Simulation summary

compound, space group, functional, result
Ti3Pt4Bi4, I-42m, PET-OMAD-S (machine-learned potential), second-order elastic constant C44 39.97 GPa; isotropic Poisson ratio (VRH) 0.356; longitudinal sound velocity vl (polycrystalline) 3.647 km s⁻¹; transverse acoustic velocity vT in polycrystalline form 1.722 km s⁻¹; ΘD (elastic) 204.3 K
ZrPt6Zn5, Cmmm, r2SCAN meta-GGA, density of states at the Fermi level 0.20 per eV per atom
SrCu6Al6, Immm, r2SCAN meta-GGA, λ_dip (reflectance) 480 nm; reflectivity at the dip wavelength 56 %
rhombohedral Al2 In1 N4 Sc1, "R3m, #160", r2SCAN meta-GGA, atomic volume 10.2 Å^3/atom